Simulation summary

r2SCAN predicts that CuW8 (I4/mmm) has a unit cell volume (18 atoms) of 281.0 Å³.

r2SCAN predicts that RbP3 (I4/mcm) has a unit cell volume of 544.6 Å³, a number of formula units Z of 4 and a volume per atom of 34.04 Å³.

PBE gives CdRh2O4 (Fd-3m) a unit cell volume of 703.0 Å³ and a number of formula units Z of 8.

PET-OMat-S+D3(BJ) (machine-learned potential) gives BrF5 (Cmc21) (remark: doubtful: it relaxed to a cell whose proportions differ from the given one's by over 8%) a unit cell volume of 380.4 Å³, a number of atoms in the cell of 24 and a volume per atom of 15.85 Å³.

PBE predicts that Mn2NiPd (P4/mmm) has a unit cell volume (4 atoms) of 53.28 Å³.

SCAN predicts that PbSn2 (Fm-3m) has a unit cell volume of 403.1 Å³ and a number of formula units Z of 4.

PBE+U predicts that Rb2NaV3F12 (R-3m) has a unit cell volume (hexagonal axes) of 914.8 Å³, a number of formula units Z of 3 and a volume per atom of 16.94 Å³.

PBE gives PtPb (P63/mmc) a unit cell volume of 92.12 Å³ and a number of formula units Z of 2.

r2SCAN+rVV10 gives AgAuAl2Te4 (I-4) a unit cell volume (16 atoms) of 478.1 Å³ and a volume per atom of 29.88 Å³.

r2SCAN gives CaNiIr (Imma) a unit cell volume (12 atoms) of 196.3 Å³.

HSE06 predicts that AlAsO4 (C2) has a unit cell volume (Z = 8) of 758.8 Å³ and a volume per atom of 15.81 Å³.

HSE06 predicts that Cs4TlCl5 (I4) has a unit cell volume of 839.3 Å³ and a number of atoms in the cell of 20.

PBEsol predicts that CuIr (P4/mmm) has a unit cell volume of 25.70 Å³, a number of atoms in the cell of 2 and a volume per atom of 12.85 Å³.

PET-MAD-S 1.6 (machine-learned potential) predicts that ordered In0.75Al0.25P0.5As0.5 (R3m) has a unit cell volume (hexagonal axes) of 615.6 Å³ and a number of atoms in the cell of 24.

PBE0 gives Ni2B (I4/mcm) a unit cell volume of 101.9 Å³ and a number of formula units Z of 4.

optB88-vdW gives L21 Ni2TiGa a unit cell volume of 203.7 Å³, a number of atoms in the cell of 16 and a volume per atom of 12.73 Å³.

PBEsol predicts that ordered In0.75Ga0.25P (P-43m) has a unit cell volume of 191.8 Å³, a number of atoms in the cell of 8 and a volume per atom of 23.97 Å³.

PBEsol gives RbMgNaTe2 (I-4m2) a unit cell volume of 339.8 Å³ and a number of atoms in the cell of 10.

rev-vdW-DF2 gives Ta6TeS3 (Amm2) a unit cell volume of 380.0 Å³ and a number of formula units Z of 2.

PET-OMat-S (machine-learned potential) gives Ni3Au2CuSn6 (P-3m1) a unit cell volume (12 atoms) of 233.9 Å³.

PET-OMat-S (machine-learned potential) gives Ag2Li2TiS4 (C2) a unit cell volume (18 atoms) of 387.4 Å³.

MACE-MPA-0 (machine-learned potential) predicts that HfMoSi4 (F222) has a unit cell volume (24 atoms) of 357.1 Å³ and a volume per atom of 14.88 Å³.

HSE06 predicts that ordered KMg0.5Zn0.5P (Pmmn) has a unit cell volume (12 atoms) of 314.4 Å³.

PBEsol predicts that In3Ga2AsSb4 (Imm2) has a unit cell volume (20 atoms) of 617.4 Å³.